DFT results

GeCl3 [R-3], at 4 GPa by PBEsol0 => E_onset (α = 10 μm⁻¹) 5.723 eV, optical constant k at λ = 589 nm 0.000
Al2O5Rh [P-1] by r2SCAN meta-GGA (remark: the magnetic order is undecided) => maximum atomic magnetic moment μ_max 0.48 μB, magnetization 0.00 T, lowest energy among non-FM spin configurations, referenced to FM -8 meV per magnetic atom
GeS [P21/m] by r²SCAN+rVV10 => ΔE_hull 50 meV per atom, cohesive energy per atom 3.82 eV atom⁻¹, mass density 4.03 g cm⁻³; vs measured: GeS (Pnma): cohesive energy 715 kJ/mol (heats of formation); GeS (amorphous): density 3.31 g/cm³
S3ScSnTl [Cmcm] by r²SCAN+rVV10 shifted to the HSE06 gap => computed E_onset − E_g 0.82 eV, E_onset (direct absorption, α = 10/μm) 1.91 eV, 589 nm absorption coefficient due to k-conserving transitions 25 per μm, ideal solar conversion efficiency of a 0.5 micron thick PV cell without phonon-assisted absorption 11.6 %
AgCuSiTe4Zn [I-4], (110) surface by r2SCAN meta-GGA (remark: on (110), next to Cu) => r2SCAN activation energy for dissociation of adsorbed H2 0.68 eV, kinetic barrier to dissociative adsorption of H2 gas with the r2SCAN meta-GGA 0.615 eV, E_TS for H2 dissociation in r2SCAN 0.62 eV
P-4m2 AlInAs2(112) [zincblende (110)] grown on Fd-3m Ge(100), fit 4 by r²SCAN+rVV10 with HSE06 band edges => valence-band offset (AlInAs2 minus Ge) -0.612 eV, conduction-band offset (AlInAs2 minus Ge) 0.115 eV
high-pressure Ama2 BH4Li by r2SCAN meta-GGA => ΔH_f -0.35 eV atom⁻¹; vs measured: BH4Li (Pnma): formation enthalpy -194.2 kJ/mol
N2O3Zr3 [Cm] by r2SCAN meta-GGA (remark: without LO-TO splitting) => ω_max(Γ) 728 cm-1
MoIrPt [Imm2], 193Ir Mössbauer spectrum by r2SCAN meta-GGA => Ir isomer shift relative to Ir metal 0.42 mm/s
Ba5Cl2O9Ru2 [P63/mmc] by r²SCAN shifted to the HSE06 gap => n(0) 1.98, optical permittivity ε_opt 3.91, index of refraction at 589 nm 2.06, long-wavelength Δn 0.014, birefringence value (Δn) at λ = 589 nm 0.020, Abbe number V_d 11
Al3SnV12 [Pmmm] by r2SCAN meta-GGA => shortest V–V bond length 2.33 Å, first-neighbor distance r(V–Al) 2.65 Å, first-neighbor distance r(V–Sn) 2.74 Å
C6H14F2MoN2O4 [C2/c] by r²SCAN+rVV10 => carbon 2p occupation number per atom 2.8, band center ε_2p − E_VBM of occupied C states -4.62 eV, oxygen 2p occupation number per atom 4.6, band center ε_2p − E_VBM of occupied O states -2.73 eV, fluorine 2p occupation number per atom 5.5, band center ε_2p − E_VBM of occupied F states -3.75 eV